- SrNb8O14 in Pbam, neutral Nb vacancy, site 8i at 0.13 0.58 0.23, Nb-rich: r²SCAN ΔEf 3.70 eV
- SrPd5 in P6/mmm, neutral Sr vacancy, Sr-rich: r²SCAN ΔEf 4.93 eV
- Ti4Al5 in I4/mmm, tetragonal, neutral interstitial He (He_{i}), 27-atom supercell, Al-rich conditions: HSE (remark: doubtful: it includes the strain energy of another functional's geometry) ΔEf 2.44 eV
- MnAu5Zn2 in Pbam, neutral Mn vacancy, 32-atom cell, from the pure elements: r²SCAN ΔEf 0.80 eV
- Pd5Ag2Bi in C2/m, monoclinic, neutral Ag monovacancy (V_{Ag}), 32-atom cell, μi = μi(pure element): PET-OMat-S (machine-learned potential) ΔEf 1.37 eV
- Ta2Nb6AsP7 in Amm2, orthorhombic, neutral interstitial P (P_{i}), 32-atom cell, μi = μi(pure element): r²SCAN (remark: doubtful) ΔEf 2.94 eV
- ordered CdSe0.625Te0.375 in P3m1, trigonal, neutral Se monovacancy (V_{Se}) (site 5 of 5), 48-atom cell, μi = μi(pure element): PET-OMat-S (machine-learned potential) ΔEf 2.74 eV
- Hf4S3Se4Te in Pm, monoclinic, neutral S monovacancy (V_{S}) (site 2 of 3), 24-atom cell, μi = μi(pure element): PET-OMat-S (machine-learned potential) (remark: doubtful: it includes the strain energy of another functional's geometry) ΔEf 3.72 eV
- sodalite-type Mg4P6N12S, neutral N monovacancy (V_{N}), N-rich growth conditions: r²SCAN ΔEf 4.15 eV
- Rh3Pt in P63/mmc, hexagonal, neutral Rh on the Pt site (Rh_{Pt}), 24-atom supercell, Pt-rich conditions: r²SCAN ΔEf -0.04 eV
- Ga6Al2N3As5 in P1, triclinic, neutral Ga monovacancy (V_{Ga}) (site 4 of 6), 32-atom cell, μi = μi(pure element): PET-OMat-S (machine-learned potential) ΔEf 1.85 eV
- CsMnO6At in P312, neutral Li interstitial, 27-atom cell, from the pure elements: GGA-PBEsol ΔEf -1.85 eV
- Ba2Au3Si in Pmm2, orthorhombic, neutral Si monovacancy (V_{Si}), 24-atom cell, μi = μi(pure element): TM (remark: doubtful: it includes the strain energy of another functional's geometry) ΔEf 0.81 eV
- Mn5ON4 in Immm, orthorhombic, neutral O monovacancy (V_{O}), O-rich growth conditions: r²SCAN ΔEf 3.45 eV
- Sc4Rh7Ge6 in Im-3m, cubic, neutral Rh monovacancy (V_{Rh}), 12d site (0.25, 0, 0.5), Rh-rich conditions: r²SCAN ΔEf 2.20 eV
- Ga6Al2N7P in P3m1, trigonal, neutral Ga monovacancy (V_{Ga}) (site 4 of 6), 48-atom cell, μi = μi(pure element): r²SCAN (remark: doubtful: a reported test of magnetic order or of stability may not show what is said of it) ΔEf 4.80 eV